Computed values

Sn5O6 [P21/c], 119Sn Mössbauer spectrum | r2SCAN+rVV10 | mean isomer shift δ with respect to CaSnO$_{3}$ or SnO$_{2}$: 2.08 mm/s
Sn$_{4}$Sr [Imma], tin-119 Mössbauer spectra | r2SCAN | mean isomer shift δ with respect to CaSnO$_{3}$ or SnO$_{2}$: 2.55 mm/s
AgCl$_{6}$NaSn$_{2}$ [R3], tin-119 Mössbauer spectra | r2SCAN+rVV10 | mean isomer shift δ with respect to CaSnO$_{3}$ or SnO$_{2}$: 3.96 mm/s
Ca$_{2}$NiSn$_{3}$ [Cm], tin-119 Mössbauer spectra | r2SCAN | mean isomer shift δ with respect to CaSnO$_{3}$ or SnO$_{2}$: 2.09 mm/s
PSnTe$_{3}$ [Pc], tin-119 Mössbauer spectra | r2SCAN+rVV10 | mean isomer shift δ with respect to CaSnO$_{3}$ or SnO$_{2}$: 3.58 mm/s
La2Rh4Sn3Bi [P-4m2], 119Sn Mössbauer spectrum | r2SCAN | mean isomer shift δ with respect to CaSnO$_{3}$ or SnO$_{2}$: 1.70 mm/s
Ca$_{3}$NiSn$_{4}$ [Pmmn], tin-119 Mössbauer spectra | r2SCAN | mean isomer shift δ with respect to CaSnO$_{3}$ or SnO$_{2}$: 2.09 mm/s
La$_{4}$PdSn$_{3}$ [Pmm2], tin-119 Mössbauer spectra | r2SCAN | mean isomer shift δ with respect to CaSnO$_{3}$ or SnO$_{2}$: 1.94 mm/s
Au$_{4}$Sn$_{4}$Ti$_{3}$ [I$\bar{4}$2m], tin-119 Mössbauer spectra | r2SCAN | mean isomer shift δ with respect to CaSnO$_{3}$ or SnO$_{2}$: 1.69 mm/s
Ni$_{4}$Sn$_{10}$Yb$_{5}$ [P4/mbm], tin-119 Mössbauer spectra | r2SCAN | mean isomer shift δ with respect to CaSnO$_{3}$ or SnO$_{2}$: 1.98 mm/s
AuFr$_{3}$Sn$_{4}$ [Pmmn], tin-119 Mössbauer spectra | r2SCAN | mean isomer shift δ with respect to CaSnO$_{3}$ or SnO$_{2}$: 2.32 mm/s
La$_{4}$Si$_{2}$Sn$_{5}$ [P2/m], tin-119 Mössbauer spectra | r2SCAN | mean isomer shift δ with respect to CaSnO$_{3}$ or SnO$_{2}$: 2.20 mm/s